Computed values

## monoclinic Li$_{2}$UHf$_{2}$S$_{6}$ [C2/m, No. 12]
r²SCAN results
energy above the convex hull: 60 meV atom⁻¹
E$_{coh}$: 5.29 eV atom⁻¹
density of states at the Fermi level: 0.33 per eV per atom
Sommerfeld constant without mass enhancement: 8.6 mJ/(mol K²)
mass density: 5.93 g/cm^3
formation energy E$_{f}$ calculated with spin–orbit coupling (SOC): -1.728 eV atom⁻¹

## FeCo7 [R-3m]
r²SCAN results
energy above the convex hull: 7 meV atom⁻¹
E$_{coh}$: 4.77 eV atom⁻¹
density of states at the Fermi level: 0.85 per eV per atom
Sommerfeld constant without mass enhancement: 16.08 mJ/(mol K²)
mass density: 8.79 g/cm^3

## tetragonal Ta$_{2}$Nb$_{2}$Ru [I4/mmm, No. 139]
r²SCAN results
energy above the convex hull: 0.0 meV atom⁻¹
E$_{coh}$: 7.27 eV atom⁻¹
density of states at the Fermi level: 0.56 per eV per atom
Sommerfeld constant without mass enhancement: 6.55 mJ/(mol K²)
mass density: 12.69 g/cm^3
formation energy E$_{f}$ calculated with spin–orbit coupling (SOC): -0.260 eV atom⁻¹

## hexagonal Ti$_{2}$TaZn$_{6}$ [P6/mmm, No. 191], (10$\bar{1}$0) facet, 12.6 Å thick film
PBEsol+DMFT results
γ$_{el}$: 35.703 mJ/(mol K²)

## tetragonal barium tungsten oxide (BaWO4)
r²SCAN results
direction-averaged CLTE at room temperature: 11.48 ppm/°C
Grüneisen constant γ at room temperature: 1.140
isobaric heat capacity at room temperature: 117.42 J/(mol K)
standard entropy at 298.15 K: 153.84 J/(mol K)
experiment: linear thermal expansion coefficient 4.43 10⁻⁶/K (scheelite, in the basal plane, 303 K, X-ray powder diffraction), heat capacity 133.8 J/(mol K) (298 K), standard entropy 154.1 J/(mol K) (298 K)

## tetragonal CaIrP [I4$_{1}$md, No. 109]
r²SCAN results
energy above the convex hull: 62 meV atom⁻¹
E$_{coh}$: 5.27 eV atom⁻¹
density of states at the Fermi level: 0.45 per eV per atom
Sommerfeld constant without mass enhancement: 3.18 mJ/(mol K²)
mass density: 7.62 g/cm^3
formation energy E$_{f}$ calculated with spin–orbit coupling (SOC): -1.056 eV atom⁻¹

## hexagonal NbIrIn [P$\bar{6}$2m, No. 189], (10$\bar{1}$0) facet, 6.7 Å thick film
PBEsol+DMFT results
γ$_{el}$: 8.109 mJ/(mol K²)

## orthorhombic Hf$_{3}$TiN$_{4}$ [Pmmm, No. 47]
PBEsol+DMFT results
γ$_{el}$: 7.456 mJ/(mol K²)

## tetragonal Co$_{4}$CuAg [P4/mmm, No. 123]
PBEsol+DMFT results
γ$_{el}$: 169.08 mJ/(mol K²)

## tetragonal RuPt$_{2}$AuAl$_{2}$ [P$\bar{4}$m2, No. 115]
PBEsol+DMFT results
γ$_{el}$: 11.232 mJ/(mol K²)

## alpha-thorium(IV) chloride (ThCl4)
r2SCAN+rVV10 results
isochoric heat capacity C$_{V}$ at T = 50 K: 38.0 J/(mol K)
isochoric heat capacity C$_{V}$ at T = 100 K: 79.5 J/(mol K)
isochoric heat capacity C$_{V}$ at T = 200 K: 109.5 J/(mol K)
isochoric heat capacity C$_{V}$ at T = 298 K: 117.5 J/(mol K)
isochoric heat capacity C$_{V}$ at T = 600 K: 123.0 J/(mol K)
isochoric heat capacity C$_{V}$ at T = 1000 K: 124.0 J/(mol K)
experiment: heat capacity 120.3 J/(mol K) (tetragonal, 298 K)

## monoclinic CsTl$_{2}$IrBr$_{8}$ [P2/m, No. 10]
r2SCAN+rVV10 results
energy above the convex hull: 62 meV atom⁻¹
E$_{coh}$: 2.88 eV atom⁻¹
density of states at the Fermi level: 0.41 per eV per atom
Sommerfeld constant without mass enhancement: 11.8 mJ/(mol K²)
mass density: 6.09 g/cm^3
formation energy E$_{f}$ calculated with spin–orbit coupling (SOC): -0.782 eV atom⁻¹

## Th2RuIr3Si4 [P-4m2]
r²SCAN results
energy above the convex hull: 0.0 meV atom⁻¹
E$_{coh}$: 6.95 eV atom⁻¹
density of states at the Fermi level: 0.42 per eV per atom
Sommerfeld constant without mass enhancement: 9.8 mJ/(mol K²)
mass density: 12.02 g/cm^3
formation energy E$_{f}$ calculated with spin–orbit coupling (SOC): -1.128 eV atom⁻¹

## hexagonal La$_{3}$Pt$_{2}$AuIn$_{3}$ [P$\bar{6}$2m, No. 189]
r²SCAN results
energy above the convex hull: 0.0 meV atom⁻¹
E$_{coh}$: 4.78 eV atom⁻¹
density of states at the Fermi level: 0.52 per eV per atom
Sommerfeld constant without mass enhancement: 10.89 mJ/(mol K²)
mass density: 10.17 g/cm^3
formation energy E$_{f}$ calculated with spin–orbit coupling (SOC): -1.022 eV atom⁻¹

## tetragonal HgCd$_{4}$O$_{5}$ [I4/m, No. 87]
r²SCAN results
energy above the convex hull: 46 meV atom⁻¹
E$_{coh}$: 2.94 eV atom⁻¹
density of states at the Fermi level: 0.07 per eV per atom
Sommerfeld constant without mass enhancement: 1.6 mJ/(mol K²)
mass density: 9.12 g/cm^3
formation energy E$_{f}$ calculated with spin–orbit coupling (SOC): -1.044 eV atom⁻¹

## monoclinic Ba$_{2}$ZnAsN [P2$_{1}$/m, No. 11]
r2SCAN+rVV10 results
isochoric heat capacity C$_{V}$ at T = 50 K: 49.5 J/(mol K)
isochoric heat capacity C$_{V}$ at T = 100 K: 85.5 J/(mol K)
isochoric heat capacity C$_{V}$ at T = 200 K: 108.5 J/(mol K)
isochoric heat capacity C$_{V}$ at T = 298 K: 116.0 J/(mol K)
isochoric heat capacity C$_{V}$ at T = 600 K: 122.5 J/(mol K)
isochoric heat capacity C$_{V}$ at T = 1000 K: 124.0 J/(mol K)

## Mg(H2PO4)2·2H2O [P21/c]
r2SCAN+rVV10 results
S$_{vib}$ at 50 K: 17 J/(mol K)
S$_{vib}$ at 100 K: 63 J/(mol K)
S$_{vib}$ at 200 K: 160 J/(mol K)
S$_{vib}$ at 298 K: 248 J/(mol K)
S$_{vib}$ at 600 K: 468 J/(mol K)
S$_{vib}$ at 1000 K: 674 J/(mol K)

## monoclinic Cu$_{2}$InSeS$_{2}$ [Cc, No. 9]
r²SCAN results
energy above the convex hull: 5 meV atom⁻¹
E$_{coh}$: 3.61 eV atom⁻¹
density of states at the Fermi level: 0.48 per eV per atom
Sommerfeld constant without mass enhancement: 6.78 mJ/(mol K²)
mass density: 5.12 g/cm^3

## Cu$_{5}$Sn$_{4}$ with 6 of 12 Sn atoms replaced by Sb
r²SCAN results
excess volume relative to the pure elements: -8.20 %
formation enthalpy: 0.0234 eV/atom
energy relative to the lowest-energy decomposition products: 0.0464 eV/atom

## Co7In [Fm-3m]
PBEsol+DMFT results
γ$_{el}$: 105.84 mJ/(mol K²)

## NbNiP [Pnma]
r²SCAN results
S$_{vib}$ at 50 K: 3.3 J/(mol K)
S$_{vib}$ at 100 K: 17.7 J/(mol K)
S$_{vib}$ at 200 K: 50.1 J/(mol K)
S$_{vib}$ at 298 K: 75.0 J/(mol K)
S$_{vib}$ at 600 K: 123.9 J/(mol K)
S$_{vib}$ at 1000 K: 161.4 J/(mol K)

## monoclinic MgZn$_{3}$Ga [P2$_{1}$/m, No. 11]
r²SCAN results
energy above the convex hull: 70 meV atom⁻¹
E$_{coh}$: 1.83 eV atom⁻¹
density of states at the Fermi level: 0.22 per eV per atom
Sommerfeld constant without mass enhancement: 2.60 mJ/(mol K²)
mass density: 5.75 g/cm^3

## trigonal Y$_{2}$Pt$_{3}$PdSi$_{2}$ [P3m1, No. 156], same cell size and shape as Y$_{2}$Pt$_{3}$PdGa$_{2}$
PBEsol+DMFT results
γ$_{el}$: 8.720 mJ/(mol K²)

## amorphous Fe61B20P19
r²SCAN results
remark: a learned potential made the glass
lattice vibrational entropy at room temperature: 2.83 k_B per atom
zero point energy E$_{ZP}$: 52.6 meV atom⁻¹